DFT results

r²SCAN gives Zr2MnCoIr2Al2 (P-4m2) a field gradient Vzz (Zr) of -2.93 ×10²¹ V/m², a field gradient's asymmetry (Zr) of 0.87, a quadrupole coupling size (Zr) of 12.5 MHz, a highest NQR line (Zr) of 3.37 MHz, a field gradient Vzz (Mn) of 0.72 ×10²¹ V/m² and a field gradient's asymmetry (Mn) of 0.00.
r²SCAN gives BaAg2HfF8 (P2/m) a field gradient Vzz (Hf) of 27.9 ×10²¹ V/m², a field gradient's asymmetry (Hf) of 0.09, a quadrupole coupling size (Hf) of 2272 MHz and a highest NQR line (Hf) of 486 MHz.
r²SCAN predicts that Y₂RuAl (P4/mmm, #123) has a field gradient Vzz (Al) of -0.14 ×10²¹ V/m², a field gradient's asymmetry (Al) of 0.00, a quadrupole coupling size (Al) of 0.485 MHz and a highest NQR line (Al) of 0.145 MHz.
r²SCAN predicts that Ba2IrPdAl4 (Amm2) has a field gradient Vzz (Pd) of 8.45 ×10²¹ V/m², a field gradient's asymmetry (Pd) of 0.05, a quadrupole coupling size (Pd) of 135 MHz and a highest NQR line (Pd) of 40.4 MHz.
r²SCAN gives FeNi₁₄Al (Amm2, #38) a field gradient Vzz (Fe) of 1.07 ×10²¹ V/m², a field gradient's asymmetry (Fe) of 0.77, a field gradient Vzz (Al) of -0.18 ×10²¹ V/m², a field gradient's asymmetry (Al) of 0.94, a quadrupole coupling size (Al) of 0.628 MHz and a highest NQR line (Al) of 0.168 MHz.
r²SCAN predicts that inverse spinel Zn2SnO4 (Imma) has a field gradient Vzz (Sn) of -8.66 ×10²¹ V/m² and a field gradient's asymmetry (Sn) of 0.76.
r²SCAN gives LaGaSi (Pmma, #51) a field gradient Vzz (La) of 3.31 ×10²¹ V/m², a field gradient's asymmetry (La) of 0.98, a quadrupole coupling size (La) of 16.5 MHz, a highest NQR line (La) of 3.17 MHz, a field gradient Vzz (Ga) of 1.78 ×10²¹ V/m² and a field gradient's asymmetry (Ga) of 0.10.
r²SCAN gives Zr₆AsS₂ (Pnnm, #58) a field gradient Vzz (As) of -5.41 ×10²¹ V/m², a field gradient's asymmetry (As) of 0.91, a quadrupole coupling size (As) of 40.7 MHz and a highest NQR line (As) of 23.0 MHz.